Simulation summary

At the r2SCAN+rVV10 level, Ga2TeSe2 (space group Cc) shows a mh* (14° from c*) of 0.40 m_e, an effective mass of holes at 14° to the a-axis of 1.2 m_e and a b-axis hole effective mass of 2.6 m_e.
At the r²SCAN level, EuCuTeO6 (space group P-31c) shows a hole effective mass in the ab plane of 4.1 m_e and a m*h,∥c of 7.2 m_e.
At the r²SCAN level, RbAgAc2F8 (space group Pmmm) shows a b-axis hole effective mass of 14 m_e and a hole mass along the a-axis of 14 m_e.
According to r2SCAN+U, Na3Co5O10 (space group Cm) has a hole mass along the a-axis of 6.0 m_e, a b-axis hole effective mass of 12 m_e and an effective mass of holes along c* of 14 m_e.
At the r²SCAN level, Gd3NSe3 (space group Pnma) shows a m*h,∥c of 0.74 m_e, a b-axis hole effective mass of 1.7 m_e and a hole mass along the a-axis of 1.8 m_e.
According to r²SCAN, Li4HoEr3S8 (space group R-3m) has a hole effective mass in the ab plane of 2.1 m_e and a m*h,∥c of 0.45 m_e.
At the r²SCAN level, Sr2GeO4 (space group I4/mmm) shows a hole effective mass in the ab plane of 2.8 m_e and a m*h,∥c of 1.0 m_e.
At the r²SCAN level, Cs2LiAgF6 (space group P-3m1) shows a hole effective mass in the ab plane of 46 m_e and a m*h,∥c of 31 m_e.
According to r²SCAN, SrLa2P2N6 (space group P-1) has a hole effective mass at 19° from the b axis of 0.60 m_e, a hole mass along an axis tilted 14° from [1−1−1] of 1.8 m_e and a hole mass along an axis tilted 14° from [111] of 14 m_e.
According to r2SCAN+rVV10, C12H11NO4 (space group P-1) has an effective mass of holes at 7° to the a-axis of 7.3 m_e and a mh* (7° from c*) of 44 m_e.
At the r2SCAN+U level, CrCmTeO6 (space group P-31c) shows a hole effective mass in the ab plane of 7.5 m_e and a m*h,∥c of 8.2 m_e.
According to r2SCAN+rVV10, BaSiSe3 (space group C2/m) has a hole mass along an axis tilted 18° from [10−1] of 0.58 m_e, a hole mass along an axis tilted 21° from [101] of 2.3 m_e and a b-axis hole effective mass of 2.9 m_e.
At the r2SCAN+U level, pyroxene SrMnGe2O6 shows a m*h,∥c of 5.6 m_e.
According to r²SCAN, InAsO4 (space group I41/amd) has a hole effective mass in the ab plane of 3.5 m_e and a m*h,∥c of 7.9 m_e.